| Formula | Space group | lab value | Functional | Formation energy [eV/atom] |
|---|---|---|---|---|
| tetragonal FrTl₂NbS₄ | I4̄2m, no. 121 | - | r2SCAN+rVV10 | -0.98 |
| La8Sc7SbO24 | P-1 | - | HSE06 hybrid DFT | -3.47 |
| Pd8Al2Se | C2/m | - | r2SCAN meta-GGA | -0.53 |
| triclinic Na₈Al₆HSi₆O₂₆F | P1, no. 1 | - | r2SCAN meta-GGA | -2.81 |
| BeB4 | Pnma | BeB4 (phase not stated): formation enthalpy = -20.8 kcal/mol (298 K) | r2SCAN meta-GGA | 0.10 |
| orthorhombic VPd₆Pt₂ | Fmmm, no. 69 | - | r2SCAN meta-GGA | -0.22 |
| trigonal TlZnRuCl₆ | P312, no. 149 | - | r2SCAN+rVV10 | -1.09 |
| trigonal AcAlTeO₆ | P3̄1c, no. 163 | - | r2SCAN meta-GGA | -2.60 |